First-principles data

Q: What does GFN1-xTB (tight binding) give for SiGe (No. 166)?
A: The volume of the unit cell (hexagonal axes) is 276.4 Å³ and the number of atoms in the cell is 12.

Q: What does HSE06+D3 give for Sn$_4$CdHg$_3$Se$_8$ (No. 160)?
A: The volume of the conventional unit cell (hexagonal axes) is 1480 Å³ and the number of formula units Z is 3.

Task: estimate the r2SCAN result for SmSF (No. 129).
Answer: cell volume 103.3 Å³, number of atoms in the cell 6 and volume per atom 17.22 Å³

Q: What does vdW-DF3-opt2 give for Na$_2$NiPd$_2$Se$_4$ (No. 69)?
A: The cell volume V is 781.6 Å³ and the number of atoms in the cell is 36.